BaTiGe2O7 in C2, no. 5, conduction-band electrons by r2SCAN + SOC (remark: The electrons are so heavy that they may hop rather than move in bands, which the calculation assumes) → highest power factor over relaxation time (300 K) 9.8 ×10¹⁰ W/(m K² s), highest power factor over relaxation time (600 K) 6.6 ×10¹⁰ W/(m K² s), highest power factor over relaxation time (900 K) 4.9 ×10¹⁰ W/(m K² s)
Ca6HfS8 in Fm-3m, holes by r2SCAN + SOC → highest power factor over relaxation time (with a coefficient of at least 100 microvolt per K, 300 K) 8.5 ×10¹⁰ W/(m K² s)
Li2GeF6 in P42/mnm, no. 136, free holes by r2SCAN + SOC → highest power factor over relaxation time (300 K) 6.2 ×10¹⁰ W/(m K² s), highest power factor over relaxation time (600 K) 14 ×10¹⁰ W/(m K² s), highest power factor over relaxation time (900 K) 17 ×10¹⁰ W/(m K² s)
Ag2HgGeSe3S in Cm, no. 8, free holes by HSE06 + SOC → highest power factor over relaxation time (300 K) 14 ×10¹⁰ W/(m K² s), highest power factor over relaxation time (600 K) 39 ×10¹⁰ W/(m K² s), highest power factor over relaxation time (900 K) 59 ×10¹⁰ W/(m K² s)
ordered MgTe0.25Se0.5S0.25 in P-4m2, no. 115, free holes by HSE06 + SOC → highest power factor over relaxation time (300 K) 30 ×10¹⁰ W/(m K² s), highest power factor over relaxation time (600 K) 49 ×10¹⁰ W/(m K² s), highest power factor over relaxation time (900 K) 57 ×10¹⁰ W/(m K² s)
NaPd3Si2 in Imm2, no. 44, conduction-band electrons by r2SCAN + SOC (remark: The undoped crystal's own electrons and holes change the coefficient by 10 μV/K or more up to 10²¹ per cm³ at 300 K, up to 10²¹ at 600 K and up to 10²¹ at 900 K, and the second set's often at heavier doping and lower temperature too. Those values hang on the overlap, and on giving electrons and holes the same relaxation time. HSE06 gives these bands no gap) → highest power factor over relaxation time (300 K) 1.5 ×10¹⁰ W/(m K² s), highest power factor over relaxation time (600 K) 4.0 ×10¹⁰ W/(m K² s), highest power factor over relaxation time (900 K) 6.6 ×10¹⁰ W/(m K² s)
BaZrV2O8 in P-3m1, no. 164, free holes by HSE06 + SOC → highest power factor over relaxation time (300 K) 7.9 ×10¹⁰ W/(m K² s), highest power factor over relaxation time (600 K) 23 ×10¹⁰ W/(m K² s), highest power factor over relaxation time (900 K) 34 ×10¹⁰ W/(m K² s)
Ba2InSbSe5 in Cmc21, no. 36, conduction-band electrons by r2SCAN + SOC → highest power factor over relaxation time (with a coefficient of at least 100 microvolt per K, 300 K) 6.0 ×10¹⁰ W/(m K² s)
In2GeSe4 in C2/m, no. 12, free holes by HSE06 + SOC → highest power factor over relaxation time (300 K) 12 ×10¹⁰ W/(m K² s), highest power factor over relaxation time (600 K) 37 ×10¹⁰ W/(m K² s), highest power factor over relaxation time (900 K) 63 ×10¹⁰ W/(m K² s)
Al4CO4 in Cmc21, no. 36, free holes by r2SCAN + SOC (remark: The holes are so heavy that they may hop rather than move in bands, which the calculation assumes) → highest power factor over relaxation time (300 K) 14 ×10¹⁰ W/(m K² s), highest power factor over relaxation time (600 K) 14 ×10¹⁰ W/(m K² s), highest power factor over relaxation time (900 K) 13 ×10¹⁰ W/(m K² s)
InAsSe3 in Cmc21, no. 36, free holes by r2SCAN + SOC (remark: The undoped crystal's own electrons and holes change the coefficient by 10 μV/K or more up to 10¹⁸ per cm³ at 900 K, and the second set's often at heavier doping and lower temperature too. Those values hang on the gap, and on giving electrons and holes the same relaxation time. r2SCAN usually makes a gap too narrow. HSE06 gives these bands a gap of 1.12 eV) → highest power factor over relaxation time (300 K) 19 ×10¹⁰ W/(m K² s), highest power factor over relaxation time (600 K) 40 ×10¹⁰ W/(m K² s), highest power factor over relaxation time (900 K) 53 ×10¹⁰ W/(m K² s)
C20H12FeN8Pt in P-1, no. 2, free holes by r2SCAN + SOC → highest power factor over relaxation time (300 K) 7.8 ×10¹⁰ W/(m K² s), highest power factor over relaxation time (600 K) 15 ×10¹⁰ W/(m K² s), highest power factor over relaxation time (900 K) 16 ×10¹⁰ W/(m K² s)
Sc6MoO12 in R-3, holes by HSE06 + SOC → highest power factor over relaxation time (300 K) 16 ×10¹⁰ W/(m K² s), highest power factor over relaxation time (600 K) 25 ×10¹⁰ W/(m K² s), highest power factor over relaxation time (900 K) 29 ×10¹⁰ W/(m K² s)
wurtzite-stannite Ag2ZnGeS4, free holes by HSE06 + SOC → highest power factor over relaxation time (300 K) 7.9 ×10¹⁰ W/(m K² s), highest power factor over relaxation time (600 K) 23 ×10¹⁰ W/(m K² s), highest power factor over relaxation time (900 K) 35 ×10¹⁰ W/(m K² s)
CuAuSe4 in P21/m, no. 11, conduction-band electrons by HSE06 + SOC → highest power factor over relaxation time (with a coefficient of at least 100 microvolt per K, 900 K) 26 ×10¹⁰ W/(m K² s)
orthorhombic Cu2CdGeS4, conduction-band electrons by HSE06 + SOC → highest power factor over relaxation time (with a coefficient of at least 100 microvolt per K, 900 K) 8.4 ×10¹⁰ W/(m K² s)